Fe3Y [No. 166] was studied in r²SCAN, where its (ρλ)_max (worst transport axis) equals 29.8 ×10⁻¹⁶ Ω m² and its spin polarization P of the electric current equals 67 %.
Within r²SCAN, Cu7Ag [C2/m] is found to have a 3d-projected electron count per Cu site in the occupied bands of 9.8, an occupied Cu 3d band centre relative to EF of -2.92 eV, a 4d-projected electron count per Ag site in the occupied bands of 9.8 and an occupied Ag 4d band centre relative to EF of -5.42 eV.
CuInSe4Zn2 [No. 121] was studied in r²SCAN, where its mean net atomic charge of Cu from Bader analysis equals 0.42 e, its mean net atomic charge of Zn from Bader analysis equals 0.82 e, its mean net atomic charge of In from Bader analysis equals 1.13 e and its mean net atomic charge of Se from Bader analysis equals -0.80 e.
LaGaO3/LaAlO3, (001) orientation, at the in-plane lattice constant of LaAlO3 was studied in a dielectric-dependent hybrid + spin-orbit coupling (remark: this method failed a lab check: barrier for electrons), where its band offset CBM(LaAlO3) − CBM(LaGaO3) equals 0.193 eV.
Within r²SCAN, Au6InZr [No. 12] is found to have an In quadrupolar coupling magnitude of 118 MHz and a maximum indium nuclear quadrupole resonance (NQR) frequency of 19.6 MHz.
F6PdPt [No. 148] was studied in r²SCAN, where its n-type DOS effective mass equals 5.0 m₀, its CB effective density of states at 300 K equals 2.8e+20 per cm³, its CB1–CB2 separation within the CBM spin channel equals 0.09 eV, its energy of the opposite-spin conduction band minimum above the CBM equals 0.90 eV, its effective mass (holes) equals 3.5 m₀ and its mdh* equals 4.2 m₀.
Within r²SCAN, Y3Mg2RhPt2Zn [Amm2] is found to have a 44 component of the elastic stiffness tensor in Voigt notation of 32.1 GPa, a 55 component of the elastic stiffness tensor in Voigt notation of 44.7 GPa and a 66 component of the elastic stiffness tensor in Voigt notation of 43.8 GPa.
Within r²SCAN, the 119Sn Mössbauer spectrum of Sc4Mg3Sn [R-3m] is found to have a δIS (Sn, rel. to CaSnO3 or SnO2) of 1.73 mm/s, a tin quadrupole splitting Δ of 0.17 mm/s, an electric field gradient Vzz at Sn of -2.04 ×10²¹ V/m² and an EFG asymmetry parameter η at the Sn site of 0.28.
A statistically disordered mixed crystal of Bi2.571Sb1.429GeTe7 [No. 164] was studied in r²SCAN+rVV10, where its ΔE_mix equals 0.5 meV/atom, its regular-solution coefficient of the mixing energy equals 0.006 eV per shared site, its density ρ equals 7.05 g/cm3 and its volume expansion relative to Vegard's rule equals 0.3 %.
Within r²SCAN, AgS3SnTl [No. 62] is found to have an E_above_hull of 1 meV/atom, an atomisation energy per atom of 3.26 eV per atom, a density ρ of 6.10 g/cm3 and a DFT+SOC formation energy of -0.390 eV per atom.
Within r²SCAN, GeNb9Ni4 [No. 140] is found to have a 4p-projected electron count per Ge site in the occupied bands of 2.9 and an occupied Ge 4p band centre relative to EF of -3.91 eV.
Within r²SCAN and r²SCAN+rVV10, HgBeTe2 [P-4m2] is found to have a static dielectric constant κ of 15.2.
the ZrS (001)/ZrGe2 (001) interface was studied in r²SCAN+rVV10, where its ideal work of separation (W_sep) equals 1.20 J/m^2, its shortest film–substrate distance equals 2.54 angstrom and its contact potential difference (CPD) equals -0.90 eV.
Within r²SCAN+rVV10, KS3 [P21/c] is found to have a conduction-band effective mass of 1.60 m₀.
AgLi3Pu2S6 [No. 12] was studied in r²SCAN, where its enthalpy of formation equals -1.50 eV per atom.
Hole transport in Cl3RbSr [No. 62] was studied in r²SCAN + spin-orbit coupling (remark: The holes are so heavy that they may hop rather than move in bands, which the calculation assumes), where its thermopower S with 1e+18 carriers/cm³ at 300 K equals 734 μV/K, its thermopower S with 1e+19 carriers/cm³ at 300 K equals 536 μV/K, its thermopower S with 1e+20 carriers/cm³ at 300 K equals 342 μV/K and its thermopower S with 1e+21 carriers/cm³ at 300 K equals 168 μV/K.
Cu3Se3TeV [No. 160] (on the lattice of Cu3VS3Te) was studied in PET-OMAD-S (machine-learned potential), where its lowest q = 0 optical phonon frequency ν_opt (minus sign if imaginary) equals 63.02 1/cm.
Within r²SCAN, Mg3SrZn2 [No. 191] is found to have a real permittivity ε′ at 633 nm of -17 and an absorptive part ε2 of the complex permittivity for 633 nm light of 11.
Within r²SCAN, AgLa5Zn2 [No. 72] is found to have a La 5d partial density of states at the Fermi level per eV per La atom of 1.17, a La 4f partial density of states at the Fermi level per eV per La atom of 0.12, an Ag 4d partial density of states at the Fermi level per eV per Ag atom of 0.060 and a Zn 3d partial density of states at the Fermi level per eV per Zn atom of 0.015.
Within HSE, CuMnPtSc [No. 216] is found to have a lowest q = 0 optical phonon frequency ν_opt (minus sign if imaginary) of 93.52 1/cm.
Within HSE, B on Ga's site next to Fe on Ga's site in wurtzite GaN [P63mc] (remark: shallow levels aren't counted) is found to have a highest stable charge state of 1 e and a lowest stable charge state q_min of -1 e.
Cs2Ca2BiSb [P4mm] was studied in r²SCAN+rVV10, where its bulk modulus K equals 19 GPa.
Within r²SCAN+rVV10, BeCd3Se4 [No. 215] (at 300 K) is found to have a frequency at which the normalised accumulated lattice thermal conductivity reaches 50% of 36 1/cm and a frequency at which the normalised accumulated lattice thermal conductivity reaches 90% of 73 1/cm.
Within r²SCAN+rVV10, Pd(111) on MgO(001) (rock salt structure) is found to have a separation between the metal and substrate slabs of 2.61 angstrom.
Within r²SCAN, InN2NiTi4 [No. 187] is found to have a saturation magnetization of 0.007 T and a spin polarisation P(EF) of 0.0 %.
Within r²SCAN, a neutral vanadium vacancy (site 1 of 2) in Mo5N8V3 [No. 10] (32-atom cell) is found to have a mean outward relaxation of the nearest neighbours around the defect of 0.050 angstrom and a maximum change in position of a host atom of 0.065 angstrom.
RuSc8Sn2 [No. 71] was studied in r²SCAN, where its ⟨V_Bader⟩(Sc) equals 14.8 Å3, its ⟨V_Bader⟩(Ru) equals 41.3 Å3 and its ⟨V_Bader⟩(Sn) equals 42.5 Å3.
ordered Rb0.5K0.5BF4 [No. 166] was studied in HSE, where its calculated minimum direct energy gap equals 10.30 eV and its calculated electronic band gap Eg with SOC included equals 10.29 eV.
Ag2Ba3Ga2 [No. 12] was studied in r²SCAN, where its real permittivity ε′ at 633 nm equals -2.4 and its absorptive part ε2 of the complex permittivity for 633 nm light equals 12.
Within r²SCAN, Ag4CaIn6 [No. 121] is found to have a DOS(EF) of 0.35 per eV per atom.
Within r²SCAN+rVV10, Cmcm YGe(111) on Fm-3m CaS(100) is found to have a shortest film–substrate distance of 2.81 angstrom and an interface dipole potential of 1.03 eV.
Within SevenNet-l3i5 (machine-learned potential), NaBaVF6 [P312] (+0.5% biaxial strain in the (0001) plane) is found to have an E(ε) − E(0) of 0.148 meV/atom and an average in-plane normal stress (+ tensile, − compressive) of 0.279 GPa.